At the r²SCAN+U level, NaCo2OsO6 in Fdd2, #43 shows a density of 6.34 g/cm³ and an energy above competing phases of 164 meV/atom.

At the r2SCAN level, PbTiS3 in Pnma, #62 shows a density of 5.28 g/cm³, an energy above competing phases of 14 meV/atom and a cohesive energy of 4.42 eV/atom. As measured, PbTiS3 (tetragonal) has a density of 5.74 g/cm³ (calculated from X-ray cell).

According to r²SCAN+rVV10, Hg2CdS2Br2 in I212121 has a density of 6.28 g/cm³, an energy above competing phases of 16 meV/atom and a cohesive energy of 2.28 eV/atom.

At the r2SCAN level, Mg2NiIrO6 in R3, #146 shows a density of 6.51 g/cm³, an energy above competing phases of 64 meV/atom and a cohesive energy of 4.95 eV/atom.

According to r2SCAN, Pt3Ga2Al4 in I4/mmm has a density of 8.93 g/cm³, an energy above competing phases of 12 meV/atom, a cohesive energy of 4.98 eV/atom and a states at Fermi level of 0.37 per eV per atom.

At the r²SCAN+D4 level, N2S3O2 in P21, #4 shows a density of 2.14 g/cm³ and an energy above competing phases of 318 meV/atom.

According to PBEsol, TiP2 in P6/mmm, #191 has a density of 4.340 g/cm³, a mean distance to the nearest neighbour of 2.495 Å, a lattice constant a of 4.084 Å, a lattice constant c of 2.909 Å and a mean distance from the P site to its 3 nearest neighbours of 2.358 Å. Measurements on TiP2 (phase not stated) find a density of 4.272 g/cm³ (X-ray).

According to r2SCAN, NaLuSi in F-43m, #216 has a density of 4.90 g/cm³ and a cohesive energy of 3.59 eV/atom.

According to PBE, Cs2UO4 in I4/mmm has a density of 6.26 g/cm³, an energy above competing phases of -97 meV/atom and a cohesive energy of 5.51 eV/atom. In the lab, it shows a density of 6.59 g/cm³ (ceramic, 298 K, theoretical density from X-ray lattice parameters, spark plasma sintered sample, powder XRD).

At the r2SCAN level, CuNiO2 in C2/m shows a density of 6.72 g/cm³, an energy above competing phases of 16 meV/atom and a cohesive energy of 4.51 eV/atom.

At the PBEsol level, BaSr2Al3Si3H3 in R3, #146 shows a density of 3.492 g/cm³, a mean distance to the nearest neighbour of 2.122 Å, a lattice constant a of 7.337 Å, a lattice constant c of 14.71 Å, a mean distance from Sr to its 3 nearest neighbours of 2.460 Å and a mean distance from Ba to its 3 nearest neighbours of 2.573 Å.

At the PBE level, Ba2EuI6 in R-3 shows a density of 3.90 g/cm³, an energy above competing phases of 21 meV/atom and a cohesive energy of 3.25 eV/atom.